Computed values

We ran the study of a defect (r2SCAN, against HSE06's band edges) on the As interstitial in Zn$_{2}$SiO$_{4}$ (zinc orthosilicate) [I-42d, no. 122] and found that its defect formation energy for a midgap Fermi level, minimized over the allowed atomic chemical potentials is 3.92 eV and its interstitial formation energy at mid-gap (elemental reference) is 3.92 eV.